Simulation summary

With r²SCAN, we obtain for Nd2Ho2Ir3 (space group R-3m, No. 166) an E_form of -0.85 eV per atom. With r²SCAN, we obtain for Y2MoO3(SeO3)3 (space group P-1, No. 2) an electron Fröhlich coupling constant of 6.93, a dimensionless Fröhlich hole–phonon coupling constant of 5.66 and an effective longitudinal optical phonon frequency of 62 meV. With r²SCAN, we obtain for MgAg4Al3 (space group C2/m, No. 12) a principal EFG component Vzz at the Mg site of 1.25 ×10²¹ V/m², an EFG asymmetry parameter η at the Mg site of 0.81, a modulus of the magnesium nuclear quadrupole coupling e²Qq/h of 6.01 MHz and a highest nuclear quadrupole resonance frequency of magnesium of 1.64 MHz. With vdW-DF-cx, we obtain for Ti2NS2 (space group P-3m1) an E_form of -1.57 eV per atom. With r²SCAN, we obtain for Er3Ru2Ge3 (space group Cmcm, No. 63) a N(EF) of 0.36 per eV per atom. Calculations on trirutile lithium hexafluorotitanate with r²SCAN yield a phonon free energy at 50 K of 58 meV per atom, a phonon free energy at 100 K of 57 meV per atom, a phonon free energy at 200 K of 47 meV per atom, a phonon free energy at 298 K of 30 meV per atom, a phonon free energy at 600 K of -62 meV per atom and a phonon free energy at 1000 K of -240 meV per atom. Calculations on BiScMoO6(11-24) surface (space group P-31c, No. 163) (O termination above O and BiScMoO2, from the bulk band edges) with HSE yield a surface electron affinity (EA) of 4.93 eV. Calculations on melt-quenched amorphous 61SiO2-39BaO (mol%) with r²SCAN+rVV10 (remark: a learned potential made the glass) yield a Cahill-Pohl minimum thermal conductivity at room temperature of 0.71 W m-1 K-1, a high-temperature minimum thermal conductivity (Cahill model) of 0.76 W m-1 K-1, a vL of 4.17 km/s and a transverse speed of sound of 2.24 km/s.